Calculated properties

r²SCAN+SOC run on In4Sb2S9 in P-3c1, no. 165 finished: magnitude of the valence-band spin splitting = 0.00 meV, valence-band spin-splitting strength αv = 0.00 eV Å, conduction-band spin splitting = 0.00 meV, k-linear conduction-band spin-splitting coefficient = 0.00 eV Å
r²SCAN+SOC run on CoScO3 perovskite finished: magnitude of the valence-band spin splitting = 0.00 meV, valence-band spin-splitting strength αv = 0.00 eV Å, conduction-band spin splitting = 0.00 meV, k-linear conduction-band spin-splitting coefficient = 0.00 eV Å
r²SCAN+SOC run on FeP4 in C2221, no. 20 finished: magnitude of the valence-band spin splitting = 25 meV, conduction-band spin splitting = 20 meV
r²SCAN+SOC run on AgSbOS in Pbcm, no. 57 finished: magnitude of the valence-band spin splitting = 0.00 meV, valence-band spin-splitting strength αv = 0.00 eV Å, conduction-band spin splitting = 0.00 meV, k-linear conduction-band spin-splitting coefficient = 0.00 eV Å
r²SCAN+SOC run on K2Li2CdF6 in C2/m, no. 12 finished: magnitude of the valence-band spin splitting = 0.00 meV, valence-band spin-splitting strength αv = 0.00 eV Å, conduction-band spin splitting = 0.00 meV, k-linear conduction-band spin-splitting coefficient = 0.00 eV Å
r²SCAN+SOC run on CaBr2·4H2O in P-1 finished: magnitude of the valence-band spin splitting = 0.00 meV, valence-band spin-splitting strength αv = 0.00 eV Å, conduction-band spin splitting = 0.00 meV, k-linear conduction-band spin-splitting coefficient = 0.00 eV Å
r²SCAN+SOC run on TlBiS2 in R-3m finished: magnitude of the valence-band spin splitting = 0.00 meV, valence-band spin-splitting strength αv = 0.00 eV Å, conduction-band spin splitting = 0.00 meV, k-linear conduction-band spin-splitting coefficient = 0.00 eV Å
r²SCAN+SOC run on BaMg2Bi2 in I4/mmm finished: magnitude of the valence-band spin splitting = 0.00 meV, valence-band spin-splitting strength αv = 0.00 eV Å, conduction-band spin splitting = 0.00 meV, k-linear conduction-band spin-splitting coefficient = 0.00 eV Å
r²SCAN+SOC run on SrSn2Cl6·5H2O in C2/c, no. 15 finished: magnitude of the valence-band spin splitting = 0.00 meV, valence-band spin-splitting strength αv = 0.00 eV Å, conduction-band spin splitting = 0.00 meV, k-linear conduction-band spin-splitting coefficient = 0.00 eV Å
r²SCAN+SOC run on Lu(OH)2Cl in P21/m finished: magnitude of the valence-band spin splitting = 0.00 meV, valence-band spin-splitting strength αv = 0.00 eV Å, conduction-band spin splitting = 0.00 meV, k-linear conduction-band spin-splitting coefficient = 0.00 eV Å
r²SCAN+SOC run on K3Pb2PaO6 in P-3m1 finished: magnitude of the valence-band spin splitting = 0.00 meV, valence-band spin-splitting strength αv = 0.00 eV Å, conduction-band spin splitting = 0.00 meV, k-linear conduction-band spin-splitting coefficient = 0.00 eV Å
r²SCAN+SOC run on Hf3Pd3Sb4 in I-43d, no. 220 finished: magnitude of the valence-band spin splitting = 6 meV, conduction-band spin splitting = 0.00 meV
r²SCAN+SOC run on SrGaAlTe4 in P4/nbm, no. 125 finished: magnitude of the valence-band spin splitting = 0.00 meV, valence-band spin-splitting strength αv = 0.00 eV Å, conduction-band spin splitting = 0.00 meV, k-linear conduction-band spin-splitting coefficient = 0.00 eV Å
r²SCAN+SOC run on Sr2(CN2)Cl2 in C2/m, no. 12 finished: magnitude of the valence-band spin splitting = 0.00 meV, valence-band spin-splitting strength αv = 0.00 eV Å, conduction-band spin splitting = 0.00 meV, k-linear conduction-band spin-splitting coefficient = 0.00 eV Å
r²SCAN+SOC run on Mg(ClO4)2 in P21/c, no. 14 finished: magnitude of the valence-band spin splitting = 0.00 meV, valence-band spin-splitting strength αv = 0.00 eV Å, conduction-band spin splitting = 0.00 meV, k-linear conduction-band spin-splitting coefficient = 0.00 eV Å
r²SCAN+SOC run on Rb2LiBaCl5 in Cmc21, no. 36 finished: magnitude of the valence-band spin splitting = 0.00 meV, conduction-band spin splitting = 0.00 meV
r²SCAN+SOC run on Bi2MgHfO6 in P21/c, no. 14 finished: magnitude of the valence-band spin splitting = 0.00 meV, valence-band spin-splitting strength αv = 0.00 eV Å, conduction-band spin splitting = 0.00 meV, k-linear conduction-band spin-splitting coefficient = 0.00 eV Å
r²SCAN+SOC run on C16H10BrFO in P-1, no. 2 finished: magnitude of the valence-band spin splitting = 0.00 meV, valence-band spin-splitting strength αv = 0.00 eV Å, conduction-band spin splitting = 0.00 meV, k-linear conduction-band spin-splitting coefficient = 0.00 eV Å
r²SCAN+SOC run on C10H18N8O14U in P-1, no. 2 finished: magnitude of the valence-band spin splitting = 0.00 meV, valence-band spin-splitting strength αv = 0.00 eV Å, conduction-band spin splitting = 0.00 meV, k-linear conduction-band spin-splitting coefficient = 0.00 eV Å
r²SCAN+SOC run on Sn2GeS4 in Cm finished: magnitude of the valence-band spin splitting = 1 meV, valence-band spin-splitting strength αv = 0.12 eV Å, conduction-band spin splitting = 73 meV, k-linear conduction-band spin-splitting coefficient = 0.44 eV Å
r²SCAN+SOC run on K2Li4BiSb in Pmm2, no. 25 finished: magnitude of the valence-band spin splitting = 0.00 meV, conduction-band spin splitting = 0.00 meV
r²SCAN+SOC run on Mg3TeO6 in R-3, no. 148 finished: magnitude of the valence-band spin splitting = 0.00 meV, valence-band spin-splitting strength αv = 0.00 eV Å, conduction-band spin splitting = 0.00 meV, k-linear conduction-band spin-splitting coefficient = 0.00 eV Å
r²SCAN+SOC run on NaCaPaS4 in Imma finished: magnitude of the valence-band spin splitting = 0.00 meV, valence-band spin-splitting strength αv = 0.00 eV Å, conduction-band spin splitting = 0.00 meV, k-linear conduction-band spin-splitting coefficient = 0.00 eV Å
r²SCAN+SOC run on Al2S3 in I41/amd, no. 141 finished: magnitude of the valence-band spin splitting = 0.00 meV, valence-band spin-splitting strength αv = 0.00 eV Å, conduction-band spin splitting = 0.00 meV, k-linear conduction-band spin-splitting coefficient = 0.00 eV Å
r²SCAN+SOC run on Ba3MoO6 in P21/c finished: magnitude of the valence-band spin splitting = 0.00 meV, valence-band spin-splitting strength αv = 0.00 eV Å, conduction-band spin splitting = 0.00 meV, k-linear conduction-band spin-splitting coefficient = 0.00 eV Å
r²SCAN+SOC run on Ru2As3P in Pm finished: magnitude of the valence-band spin splitting = 6 meV, conduction-band spin splitting = 22 meV
r²SCAN+SOC run on Cs8Ga5H15 in Fd-3, no. 203 finished: magnitude of the valence-band spin splitting = 0.00 meV, valence-band spin-splitting strength αv = 0.00 eV Å, conduction-band spin splitting = 0.00 meV, k-linear conduction-band spin-splitting coefficient = 0.00 eV Å
r²SCAN+SOC run on Pb2PtBr8 in C2/m, no. 12 finished: magnitude of the valence-band spin splitting = 0.00 meV, valence-band spin-splitting strength αv = 0.00 eV Å, conduction-band spin splitting = 0.00 meV, k-linear conduction-band spin-splitting coefficient = 0.00 eV Å
r²SCAN+SOC run on Rb2NaRhH6 in P-3m1, no. 164 finished: magnitude of the valence-band spin splitting = 0.00 meV, valence-band spin-splitting strength αv = 0.00 eV Å, conduction-band spin splitting = 0.00 meV, k-linear conduction-band spin-splitting coefficient = 0.00 eV Å
r²SCAN+SOC run on Al2SnO4 in Ama2, no. 40 finished: magnitude of the valence-band spin splitting = 0.00 meV, conduction-band spin splitting = 0.00 meV, k-linear conduction-band spin-splitting coefficient = 0.06 eV Å
r²SCAN+SOC run on CsLaCdO3 in P21/m, no. 11 finished: magnitude of the valence-band spin splitting = 0.00 meV, valence-band spin-splitting strength αv = 0.00 eV Å, conduction-band spin splitting = 0.00 meV, k-linear conduction-band spin-splitting coefficient = 0.00 eV Å
r²SCAN+SOC run on Cs6HI3Cl2 in C2/m, no. 12 finished: magnitude of the valence-band spin splitting = 0.00 meV, valence-band spin-splitting strength αv = 0.00 eV Å, conduction-band spin splitting = 0.00 meV, k-linear conduction-band spin-splitting coefficient = 0.00 eV Å